{"formula": "ZnSb2O6", "sg": "P42/mnm", "experiment": "density 6.73 g/cm³ (ordoñezite, calculated from X-ray cell)", "xc": "r2SCAN meta-GGA", "density [g/cm^3]": 6.58, "energy relative to competing phases [meV atom⁻¹]": -117, "E_coh per atom [eV/atom]": 4.19}
{"formula": "BeTa4Si3As4", "sg": "P-42m", "xc": "r2SCAN meta-GGA", "density [g/cm^3]": 9.80, "energy relative to competing phases [meV atom⁻¹]": 40, "E_coh per atom [eV/atom]": 5.56, "DOS at EF [per eV per atom]": 0.27}
{"formula": "Pd3V2", "sg": "Immm", "xc": "r2SCAN meta-GGA", "density [g/cm^3]": 9.62, "energy relative to competing phases [meV atom⁻¹]": 15, "E_coh per atom [eV/atom]": 4.61, "DOS at EF [per eV per atom]": 0.87}
{"formula": "Sn2CrSrF8", "sg": "Pmmm", "xc": "r²SCAN+U", "density [g/cm^3]": 4.76}
{"formula": "Hf12O23", "sg": "Cm", "xc": "r2SCAN meta-GGA", "density [g/cm^3]": 8.30, "energy relative to competing phases [meV atom⁻¹]": 71, "E_coh per atom [eV/atom]": 7.73}
{"formula": "L10 PtNi", "sg": "P4/mmm", "xc": "r2SCAN meta-GGA", "density [g/cm^3]": 16.06, "energy relative to competing phases [meV atom⁻¹]": -14, "E_coh per atom [eV/atom]": 5.30, "DOS at EF [per eV per atom]": 1.01}
{"formula": "ordered In0.5Al0.5N", "sg": "Pna21", "xc": "r2SCAN meta-GGA", "density [g/cm^3]": 5.54, "energy relative to competing phases [meV atom⁻¹]": 14, "E_coh per atom [eV/atom]": 4.74}
{"formula": "CsCeCuS3", "sg": "Cmcm", "xc": "r²SCAN+rVV10", "density [g/cm^3]": 4.55, "energy relative to competing phases [meV atom⁻¹]": -89, "E_coh per atom [eV/atom]": 4.71}